Task: estimate the r2SCAN+rVV10 result for gamma-In2Se3 (space group P61).
Answer: ΔEf -0.67 eV/atom
Experiment gives In2Se3 (phase not stated) a formation enthalpy of -82.2 kcal/mol (298 K, combustion calorimetry).

Q: What does DFT-r2SCAN give for cesium antimony bromide (space group No. 164)?
A: The ΔEf is -1.35 eV/atom.

Task: estimate the r2SCAN+U+rVV10 result for Mo₂CaO₄ (space group No. 227).
Answer: ΔEf -2.36 eV/atom

Q: What does DFT-HSE06 give for W₂AuTmO₈ (space group No. 59) (spin-paired calculation)?
A: The ΔEf is -2.20 eV/atom.

Q: What does MS-PBEl give for ordered Cs₀.₅K₀.₅InO (space group No. 8) (remark: doubtful: it includes the strain energy of another functional's geometry)?
A: The ΔEf is -1.00 eV/atom.

Q: What does DFT-r2SCAN give for TaAgCu₂SSe₃ (space group No. 8)?
A: The ΔEf is -0.61 eV/atom.

Task: estimate the r2SCAN+D3(BJ) result for ordered CdS₀.₂₅Se₀.₂₅Te₀.₅ (space group No. 121) (remark: doubtful: it includes the strain energy of another functional's geometry).
Answer: ΔEf -0.62 eV/atom

Q: What does PET-OMat-S (machine-learned potential) give for Ga₃NiMg₂ (space group No. 63)?
A: The ΔEf is -0.23 eV/atom.

Q: What does DFT-HSE06 give for a sheet of Li2OsCl6 (space group R-3) (1 layer) (remark: doubtful: it includes the strain energy of another functional's geometry)?
A: The ΔEf is -1.18 eV/atom.

Q: What does r2SCAN+U give for NbCu₁₅Lu₁₆O₄₈ (space group No. 2)?
A: The ΔEf is -2.36 eV/atom.

Q: What does DFT-r2SCAN give for a disordered solid solution of Bi₀.₆₂₅Y₀.₃₇₅VO₄ (space group No. 141)?
A: The ΔEf is -2.55 eV/atom.

Task: estimate the DFT-r2SCAN result for SnZnCu₂Se₂S₂ (space group No. 5).
Answer: ΔEf -0.52 eV/atom